Simulation summary

LiBF4 (I4_1/a, No. 88) | HSE | cell volume V: 296.4 Å³ | number of atoms in the cell: 24
MoLaN3 (C2/c, No. 15) | r²SCAN | cell volume V (Z = 8): 653.6 Å³
Tm4AuN3 (P63/mmc) | r²SCAN | cell volume V: 254.9 Å³ | number of atoms in the cell: 16 | volume per atom: 15.93 Å³
AlRh (P3m1, No. 156) | PET-OMat-S (machine-learned potential) | cell volume V (4 atoms): 58.65 Å³
Ca6As2Cl3Br3 (Pmmm, No. 47) | GGA-PBEsol | cell volume V: 386.2 Å³ | number of atoms in the cell: 14
AuLaO2 (P2/c, No. 13) | MACE-MPA-0+D3(BJ) (machine-learned potential) | cell volume V: 144.2 Å³ | number of formula units Z: 2 | volume per atom: 18.03 Å³
VBaO2 (R-3m, No. 166) | LDA (remark: not the ground state; doubtful) | cell volume V (hexagonal axes, Z = 3): 156.2 Å³ | volume per atom: 13.02 Å³
Ni5ScH4 (C2/m, No. 12) | r²SCAN | cell volume V: 158.8 Å³ | number of formula units Z: 2